[r2SCAN] hexagonal GdPdTl (P6̄2m): ⟨V_Bader⟩(Gd) = 18.4 Å³, ⟨V_Bader⟩(Pd) = 23.6 Å³, ⟨V_Bader⟩(Tl) = 25.9 Å³
[PBEsol] TaNb5Ir2 (I4/mmm): atomic volume = 16.7 Å^3/atom
[r2SCAN] MnAu4Zn2 (I4/mmm): calculated band gap with SOC = 0.00 eV
[r2SCAN+rVV10] cubic Tl₆MnNbS₈ (P4̄3m): E_VBM − E_VBM(opposite spin) = 1.52 eV, energy of the other spin channel's band edge above the conduction band minimum = 0.75 eV
[r2SCAN+rVV10] monoclinic Ba₂UCd₂As₄ (C2/m): electric field gradient V_zz at Ba = -2.08 ×10²¹ V/m², (V_xx − V_yy)/V_zz at the Ba site = 0.21, magnitude of the Ba quadrupole coupling constant = 11.9 MHz, highest-frequency Ba NQR line = 5.97 MHz, electric field gradient V_zz at Cd = 4.77 ×10²¹ V/m², (V_xx − V_yy)/V_zz at the Cd site = 0.21
[mTASK] InSbSe (Cm), sheet, 2 layers (remark: doubtful: the run may have ended in a false, metastable or unconverged electronic or spin state): surface EA = 2.89 eV
[B3LYP] orthorhombic palladium(II) iodate (Pbca), geometry: r2SCAN-rVV10: calculated direct gap E_g^dir = 3.31 eV
[r2SCAN + spin-orbit coupling] Rb6AlSb3 (P21/m), holes (remark: The undoped crystal's own electrons and holes change the coefficient by 10 μV/K or more up to 10¹⁸ per cm³ at 600 K and up to 10¹⁹ at 900 K, and the second set's often at heavier doping and lower temperature too. Those values, of which some even have their sign reversed, hang on the gap, and on giving electrons and holes the same relaxation time. r2SCAN usually makes a gap too narrow. HSE06 gives these bands a gap of 0.89 eV): max. power factor/τ (T = 300 K) = 4.1 ×10¹⁰ W/(m K² s), max. power factor/τ (T = 600 K) = 6.1 ×10¹⁰ W/(m K² s), max. power factor/τ (T = 900 K) = 6.3 ×10¹⁰ W/(m K² s)
[r2SCAN+U+rVV10 and HSE06] triclinic Co(H₃PO₄)₂(H₂PO₄)₂ (P1̄): static ε_r = 4.9
[r2SCAN] Y5As4Se (Immm): CIE 1976 lightness = 64, colour parameter a* = -2, yellowness (b*) = -2, C* (CIELAB color) = 3
[r2SCAN+rVV10] MgWO₄(110) [P2/c] with a Mg(101̄1) [P6₃/mmc] overlayer: shortest interatomic distance across the interface = 1.93 Å, dipole potential step across the interface = -1.15 eV
[r2SCAN+U] monoclinic cerium orthotantalate (P2₁/c): mean atoms-in-molecules (AIM) charge on Ce = 2.21 e, mean atoms-in-molecules (AIM) charge on Ta = 3.03 e, mean atoms-in-molecules (AIM) charge on O = -1.31 e
[r2SCAN] tetragonal CrPt₆In (P4/mmm): magnetisation μ_0M = 0.26 T, P(E_F) = 45 %
[r2SCAN] orthorhombic TiFeSi (Amm2): elastic constant C44 = 108 GPa, elastic constant C55 = 147 GPa, elastic constant C66 = 150 GPa
[r2SCAN] monoclinic PdRuTe₄ (P2₁/c): bare intraband plasma frequency ħω_p = 2.88 eV, lowest principal unscreened plasma frequency = 2.50 eV, position of the lowest plasmon resonance = 18.74 eV, total solar absorptance of an opaque surface = 50 %, T_lum (film thickness 10 nm) = 25 %, hyperbolic window width = 0.00 eV
[r2SCAN+U] Sr₃V₀.₂₅Ti₁.₇₅O₇ (I4/mmm), random-alloy phase: mixing energy = -1.6 meV per atom, alloy interaction parameter = -0.090 eV per shared site, total spin moment per atom = 0.00 μB per atom, ρ = 5.06 g cm⁻³, deviation from Vegard's law, (V − V_Vegard)/V_Vegard = 0.0 %
[r2SCAN] tetragonal Ti₂Zn₃ (P4/m): elastic constant C16 = -19.5 GPa
[r2SCAN+U] Ni₁.₅Co₀.₅GeO₄ (Fd3̄m), random-alloy phase: ΔE_f = -1.59 eV/atom
[r2SCAN with HSE06 band edges] tetragonal Sr₂RhTaO₆ (I4/m), rhodium-on-strontium antisite defect (Rh_{Sr}): number of unpaired spins in charge state +1 = 0.00, number of unpaired spins in charge state 0 = 1, number of unpaired spins in charge state -2 = 1
[HSE06 + spin-orbit coupling] triclinic SrSb₂F₁₂ (P1̄), holes (remark: The holes are so heavy that they may hop rather than move in bands, which the calculation assumes): max. power factor/τ (T = 300 K) = 6.2 ×10¹⁰ W/(m K² s), max. power factor/τ (T = 600 K) = 7.2 ×10¹⁰ W/(m K² s)
[r2SCAN + spin-orbit coupling] triclinic K₄UO₅ (P1̄), n-type carriers (remark: The electrons are so heavy that they may hop rather than move in bands, which the calculation assumes): max. power factor/τ (T = 300 K) = 0.19 ×10¹⁰ W/(m K² s), max. power factor/τ (T = 600 K) = 0.10 ×10¹⁰ W/(m K² s), max. power factor/τ (T = 900 K) = 0.073 ×10¹⁰ W/(m K² s)
[LDA] monoclinic V₂Ti₂O₇ (C2/m): magnetization M = 0.36 μB per atom
[r2SCAN+rVV10] Fm-3m Rh2P(111) on F-43m BAs(111)B: shortest interatomic distance across the interface = 2.11 Å, dipole potential step across the interface = -0.42 eV
[r2SCAN] Ba2N (P4/nmm), on the lattice of Ba2O: density of states within about 0.2 eV of the Fermi energy = 0.575 states/eV per atom, orientationally averaged unscreened plasma frequency = 2.296 eV, ab-plane unscreened plasma frequency = 2.751 eV, c-axis Drude plasma frequency = 0.818 eV, ⟨ρλ⟩ (orientational average) = 38.82 10⁻¹⁶ Ω m², basal-plane ρλ = 27.05 10⁻¹⁶ Ω m²